First-principles data

When monoclinic boron sulfide (P21/c, monoclinic) is calculated with optB88-vdW, the unit cell volume is 790.0 Å³ and the number of formula units Z is 8.
When Zn3MgSi4N8 (C2, monoclinic) is calculated with hybrid DFT (HSE06), the volume of the conventional unit cell (32 atoms) is 330.2 Å³.
We ran DFT (r2SCAN) on ZnHg2Mg2Te5 (I-4m2, tetragonal) and found that its volume of the unit cell is 668.1 Å³, its number of formula units Z is 2 and its volume per atom is 33.40 Å³.
When Al2In2BP5 (Cm) is calculated with DFT (r2SCAN), the volume of the conventional unit cell (20 atoms) is 406.0 Å³.
When dwornikite (NiSO4·H2O) is calculated with optB86b-vdW, the volume of the unit cell is 340.6 Å³ and the number of formula units Z is 4.
We ran CHGNet 0.3.0 (machine-learned potential) on TaPb2ScO6 (Pmm2, orthorhombic) and found that its unit cell volume (10 atoms) is 141.7 Å³.
We ran DFT (r2SCAN) on Co4ZrHf (P-3m1, trigonal) and found that its unit cell volume is 165.6 Å³, its number of atoms in the cell is 12 and its volume per atom is 13.80 Å³.
When Ag5Mn (Cmmm, orthorhombic) is calculated with SevenNet-l3i5 (machine-learned potential), the cell volume V (12 atoms) is 212.0 Å³.
We ran DFT (r2SCAN) on CoCeC2 (Cc, monoclinic) and found that its volume of the unit cell is 204.3 Å³, its number of atoms in the cell is 16 and its volume per atom is 12.77 Å³.
We ran DFT (r2SCAN) on Nb3N (C2/m) and found that its cell volume is 119.8 Å³, its number of formula units Z is 2 and its volume per atom is 14.98 Å³.
When GaInN2 (P3m1, trigonal) is calculated with GFN1-xTB (tight binding), the cell volume is 59.92 Å³, the number of formula units Z is 1 and the volume per atom is 14.98 Å³.
We ran r2SCAN+rVV10 on TiZr3O8 (P-43m, cubic) and found that its unit cell volume is 130.3 Å³ and its number of formula units Z is 1.
We ran r2SCAN+rVV10 on CaGe2S2 (P-3m1, trigonal) and found that its cell volume V is 120.1 Å³ and its number of formula units Z is 1.
When Al2GaInSc8N12 (P-1, triclinic) is calculated with DFT (PBE), the unit cell volume (Z = 1) is 263.6 Å³.
When Ga3InN4 (R3m, rhombohedral) is calculated with DFT (LDA), the unit-cell volume (hexagonal axes) is 292.7 Å³, the number of formula units Z is 3 and the volume per atom is 12.20 Å³.
When Mo6TiHf7 (Pm, monoclinic) is calculated with DFT (PBEsol), the cell volume is 250.4 Å³ and the number of atoms in the cell is 14.
When C5H6ClCrNO3 (Cc, monoclinic) is calculated with r2SCAN+rVV10, the unit-cell volume is 774.5 Å³ and the number of atoms in the cell is 68.
When NbTaC2 (P4/mmm, tetragonal) is calculated with DFT (PBE), the volume of the unit cell is 44.97 Å³, the number of formula units Z is 1 and the volume per atom is 11.24 Å³.
When Al2CuPt2MnTi2 (P-4m2, tetragonal) is calculated with DFT (r2SCAN), the unit cell volume (Z = 1) is 111.7 Å³.
We ran DFT (r2SCAN) on LiCsF2 (C2/c, monoclinic) and found that its conventional cell volume is 566.4 Å³, its number of formula units Z is 8 and its volume per atom is 17.70 Å³.
When Ga4SbAs3 (P3m1, trigonal) is calculated with RPBE+D3, the unit cell volume is 199.7 Å³, the number of atoms in the cell is 8 and the volume per atom is 24.97 Å³.
When Mg3Y2O6 (R3m) is calculated with MACE-MPA-0 (machine-learned potential), the unit cell volume (hexagonal axes, 33 atoms) is 467.1 Å³.
When TiCo (Immm) is calculated with MACE-MPA-0 (machine-learned potential), the cell volume V (12 atoms) is 160.6 Å³.
When In2AgAuCo (P3m1, trigonal) is calculated with DFT (PBEsol), the cell volume (5 atoms) is 92.87 Å³.
We ran r2SCAN+rVV10 on Al4ThSi2 (Cmmm, orthorhombic) and found that its unit-cell volume (14 atoms) is 248.2 Å³ and its volume per atom is 17.73 Å³.
We ran DFT (r2SCAN) on UZrC2 (P4/mmm) and found that its cell volume is 57.12 Å³ and its number of formula units Z is 1.
We ran MACE-MPA-0 (machine-learned potential) on HfO2 (Pbcn) and found that its conventional cell volume is 149.2 Å³ and its number of atoms in the cell is 12.
We ran DFT (r2SCAN) on NbTi2B2 (P4/mbm, tetragonal) and found that its unit cell volume (10 atoms) is 120.4 Å³.
When MnPtCaSi2 (I-4m2, tetragonal) is calculated with optPBE-vdW, the unit cell volume (Z = 2) is 169.1 Å³.
When boron oxide (Fdd2, orthorhombic) is calculated with DFT (r2SCAN), the cell volume (40 atoms) is 482.4 Å³.
When TiZr3Yb4O12 (P-1, triclinic) is calculated with DFT (r2SCAN), the cell volume is 249.8 Å³ and the number of formula units Z is 1.
We ran DFT (r2SCAN) on CrTlSe2 (R-3m, rhombohedral) and found that its unit cell volume (hexagonal axes, Z = 3) is 283.2 Å³ and its volume per atom is 23.60 Å³.